First-principles data

Compound	Functional	Unit cell volume (56 atoms) [Å³]
spinel Li2MnCl4	r2SCAN+U	1160